{"formula": "orthorhombic PTe", "sg": "Cmcm", "xc": "rev-vdW-DF2", "conventional cell volume [Å³]": 194.9, "number of atoms in the cell": 8, "volume per atom [Å³]": 24.36}